We ran DFT-r2SCAN on Al2Zn17 (R-3m) and found that its distance to the convex hull is 113 meV atom⁻¹, its cohesive energy of the solid is 1.58 eV atom⁻¹, its electronic DOS g(E_F) is 0.32 per eV per atom, its γ_bare is 14.2 mJ/(mol K²) and its mass density is 6.58 g/cc.

When Al3Ti2Hf4C3 (C2/c) is calculated with DFT-r2SCAN, the distance to the convex hull is 31 meV atom⁻¹, the cohesive energy of the solid is 6.47 eV atom⁻¹, the electronic DOS g(E_F) is 0.31 per eV per atom, the γ_bare is 8.9 mJ/(mol K²), the mass density is 8.22 g/cc and the spin-orbit-corrected formation energy per atom is -0.769 eV atom⁻¹.

We ran DFT-r2SCAN on IrCoY2 (Fm-3m) and found that its distance to the convex hull is 54 meV atom⁻¹, its cohesive energy of the solid is 5.57 eV atom⁻¹, its electronic DOS g(E_F) is 0.33 per eV per atom, its γ_bare is 3.08 mJ/(mol K²), its mass density is 9.01 g/cc and its spin-orbit-corrected formation energy per atom is -0.531 eV atom⁻¹.

We ran DFT-r2SCAN on Sr2Ba3 (R-3m) and found that its distance to the convex hull is 13 meV atom⁻¹, its cohesive energy of the solid is 1.94 eV atom⁻¹, its electronic DOS g(E_F) is 1.13 per eV per atom, its γ_bare is 13.25 mJ/(mol K²) and its mass density is 3.03 g/cc.